DFT results

Nb<sub>6</sub>CN<sub>5</sub> in P-3m1, trigonal by DFT-r2SCAN => volume of the conventional unit cell 130.1 Å³, number of formula units Z 1
smithsonite (ZnCO3) in R-3c by LAK => cell volume V (hexagonal axes, 30 atoms) 286.2 Å³, volume per atom 9.540 Å³
W<sub>4</sub>Tc in I4/m, tetragonal by DFT-r2SCAN => cell volume V 156.0 Å³, number of formula units Z 2
aluminum antimonide in R-3m, rhombohedral by DFT-PBE => unit cell volume (hexagonal axes) 139.5 Å³, number of atoms in the cell 6
SrLaAgZn in P4mm, tetragonal by DFT-r2SCAN => unit cell volume (4 atoms) 113.6 Å³
Ta3W in Pm-3n by TM => volume of the conventional unit cell (8 atoms) 141.3 Å³, volume per atom 17.66 Å³
Na<sub>10</sub>Mn<sub>13</sub>P<sub>12</sub> in P-4m2, tetragonal by DFT-r2SCAN => volume of the conventional unit cell (35 atoms) 652.4 Å³
tribarium tungstate in Fm-3m, cubic by DFT-r2SCAN => unit cell volume (Z = 4) 693.6 Å³
K2Np2PuS6 in C2/m by r2SCAN+rVV10 => volume of the conventional unit cell (22 atoms) 632.3 Å³
K<sub>3</sub>TeCl in P2<sub>1</sub>/m, monoclinic by r2SCAN+rVV10 => cell volume 388.7 Å³, number of formula units Z 2
CaLaNS in R3m, rhombohedral by DFT (LDA) => volume of the unit cell (hexagonal axes, 12 atoms) 234.8 Å³
ScInN<sub>2</sub> in P4/mmm, tetragonal by DFT-PBEsol => volume of the unit cell 47.51 Å³, number of formula units Z 1
HfZrS<sub>2</sub>Te<sub>2</sub> in Cm, monoclinic by SCAN+rVV10 => volume of the unit cell 325.1 Å³, number of atoms in the cell 12
Hf<sub>6</sub>Pt<sub>7</sub>Al<sub>16</sub> in Fm-3m, cubic by DFT-r2SCAN => unit-cell volume 1863 Å³, number of formula units Z 4
Au<sub>3</sub>Ag in C2/m, monoclinic by DFT-PBEsol => cell volume (Z = 2) 135.2 Å³
La<sub>2</sub>Ti<sub>2</sub>O<sub>5</sub>Se<sub>2</sub> in I4/mmm, tetragonal by DFT-HSE06 => conventional cell volume (Z = 2) 372.2 Å³